DFT results

cubic hafnium disulphide (Fd-3m)
functional: DFT (r2SCAN)
E_f: -1.82 eV atom⁻¹

tetragonal Nb2MnAu9 (P4/mmm)
functional: OFR2
largest single-site spin moment (m_max): 4.239 μB

tetragonal LaAgSb2 (P4/nmm)
functional: r²SCAN + spin-orbit coupling
remark: The undoped crystal's own electrons and holes change the coefficient by 10 μV/K or more up to 10²¹ per cm³ at 300 K, up to 10²¹ at 600 K and up to 10²¹ at 900 K, and the second set's often at heavier doping and lower temperature too. Those values, of which some even have their sign reversed, hang on the overlap, and on giving electrons and holes the same relaxation time. r2SCAN can close a real gap
undoped electrical conductivity over relaxation time at room temperature: 340 ×10¹⁸ per Ω m s
undoped electrical conductivity over relaxation time at 600 K: 330 ×10¹⁸ per Ω m s
undoped electrical conductivity over relaxation time at 900 K: 330 ×10¹⁸ per Ω m s

trigonal Y2ZrN3 (P-3m1)
functional: DFT (r2SCAN)
elongation of the Wulff shape: 1.01
flatness of the minimum-surface-energy crystal shape: 1
surface area fraction of the dominant form on the equilibrium crystal shape: 100 %
area-averaged γ of the equilibrium crystal shape (ECS): 1.27 J/m^2
formation energy at a particle size of 5 nm: -1.808 eV atom⁻¹
sphericity of the equilibrium crystal shape: 0.81

Sn2MoO5 (P21/c)
functional: r²SCAN+rVV10
calculated electronic band gap: 1.59 eV

anti-Th3P4-type Y4Sb3, Si_Sb defect, 1 in 12
functional: DFT (r2SCAN)
unit-cell parameter a: 9.173 Å
mean distance between the dopant and its 8 nearest neighbours: 3.064 Å
change in average atomic volume: -0.986 %

orthorhombic CsAgNpS3 (Cmcm)
functional: r²SCAN+rVV10
average net Bader charge per Cs atom: 0.82 e
average net Bader charge per Ag atom: 0.29 e
average net Bader charge per Np atom: 2.01 e
average net Bader charge per S atom: -1.04 e

TiSiO4 (I-4), +1.5% biaxial strain in the (001) plane
functional: MS-B86bl
calculated Eg^dir: 4.453 eV

monoclinic TiTeSe (P2/m)
functional: r²SCAN+rVV10
Re(ε) at 633 nm: 3.4
imaginary relative permittivity (2nk) at 633 nm: 9.6

triclinic CsMnGe2Br8 (P-1)
functional: r²SCAN+U+rVV10
magnetization: 0.12 T

CaV3O7 (Pnma), double counting: following, bands: pbesol, kelvin: 600
functional: PBEsol+DMFT at 600 K
magnetic-ion contribution to the states at the poorer edge of the DMFT gap (0 if there is no gap or a wide band sets it): 81 %

monoclinic Cs2Sc2US6 (C2/m)
functional: r²SCAN+rVV10
absolute local spin moment on U including SOC: 1.75 μB
total spin magnetization with SOC: 1.89 μB per formula unit

Sr2IrN2 (I4/mmm)
functional: DFT (r2SCAN)
volume per atom: 19.1 Å³ per atom

orthorhombic IrGa3 (Imm2)
functional: DFT (r2SCAN)
reflectance (λ = 450 nm): 53 %
reflectance (λ = 550 nm): 53 %
reflectance (λ = 633 nm): 53 %
reflectance (λ = 650 nm): 53 %

trigonal BaPdWO6 (P312)
functional: DFT (r2SCAN)
average on-site IFC (Ba): 79 N/m
average on-site IFC (Pd): 568 N/m
average on-site IFC (W): 533 N/m
average on-site IFC (O): 219 N/m

monoclinic Ca11Al14O32 (C2), Sm_Ca defect, site 4c at 0.13 0.36 0.39, in the growth that favours it most
functional: r²SCAN with HSE06 band edges
formation energy ΔEf with the Fermi level at the center of the bandgap: -1.24 eV

V3CP (Cmcm), (130) surface, ending in P over V
functional: DFT (r2SCAN)
mean in-plane tensile surface stress: 2.7 N/m

tetragonal CrMoSiO6 (P42nm), at 600 K
functional: r²SCAN+U
median mean free path Λ of thermal energy carriers: 43 nm
median heat-carrier speed: 4.7 km s⁻¹
median τ of heat-carrying phonons: 8.6 ps

monoclinic C13H20N2O5 (C2/c)
functional: r²SCAN+rVV10
occupation n_2p per N atom: 3.8
normalized first moment of the occupied N 2p projected density of states about the VBM: -4.72 eV

cubic Cs2PCl7 (Fm-3m)
functional: r²SCAN+rVV10
E_f: -1.42 eV atom⁻¹

monoclinic Ta2WMo8 (C2/m)
functional: DFT (r2SCAN)
bandwidth of hyperbolic dispersion: 0.00 eV
mean interband ε″ (800–2500 nm): 33

tetragonal K4Os2OCl10 (I4/mmm)
functional: r²SCAN+rVV10
E_f: -1.56 eV atom⁻¹

β-trisilicon tetranitride, Ge_Si-V_N associate
functional: hybrid DFT (HSE06)
spin magnetic moment in the +3 charge state: 0 μB
spin magnetic moment in the +1 charge state: 0 μB
spin magnetic moment in the 0 charge state: 1 μB
spin magnetic moment in the -1 charge state: 0 μB
spin magnetic moment in the -2 charge state: 1 μB
spin magnetic moment in the -3 charge state: 0 μB

Sr2P2TeO9 (P-1)
functional: DFT (r2SCAN)
electric field gradient Vzz at Te: -51.3 ×10²¹ V/m²
asymmetry parameter η of the Te EFG tensor: 0.11

RbSb (P212121), (001) surface, 6.4 Å film
functional: sX-LDA
surface ionization energy: 2.51 eV

MgZnF4 (C2/m)
functional: r²SCAN+rVV10
shortest Mg–F bond length: 2.00 Å
shortest Zn–F bond length: 2.03 Å

hexagonal BaCo2Al9 (P6/mmm)
functional: DFT (r2SCAN)
Re(ε) at 633 nm: 2.9
imaginary relative permittivity (2nk) at 633 nm: 33

CsKGeTeS2 (C2/m)
functional: r²SCAN+rVV10 shifted to the HSE06 gap
static refractive index n(0): 2.08
high-frequency dielectric constant: 4.34
refractive index at a wavelength of 589 nm: 2.19
optical birefringence (λ → ∞): 0.254
double refraction for 589 nm light: 0.340
photon energy hν at the 1 per micron onset of direct absorption: 2.78 eV

orthorhombic KGa2Cl7 (Pna21)
functional: r²SCAN+rVV10
mean atoms-in-molecules (AIM) basin volume for K: 22.1 Å³
mean atoms-in-molecules (AIM) basin volume for Ga: 10.7 Å³
mean atoms-in-molecules (AIM) basin volume for Cl: 32.2 Å³

monoclinic K2Mg3O4 (C2/c)
functional: DFT (r2SCAN)
energy above the convex hull: 40 meV per atom
cohesive energy of the solid: 4.36 eV atom⁻¹
ρ: 2.69 g/cc

La3Rh (Pnma)
functional: DFT (r2SCAN)
occupation n_5d per La atom: 2.2
barycentre of the filled part of the La 5d band referenced to the Fermi energy: -1.42 eV
occupation n_4f per La atom: 0.1
barycentre of the filled part of the La 4f band referenced to the Fermi energy: -1.59 eV
occupation n_4d per Rh atom: 8.3
barycentre of the filled part of the Rh 4d band referenced to the Fermi energy: -2.67 eV

rhombohedral In3AlO6 (R-3), at 300 K
functional: DFT (r2SCAN)
frequency below which phonons contribute 50% of κL: 59 1/cm
frequency below which phonons contribute 90% of κL: 118 1/cm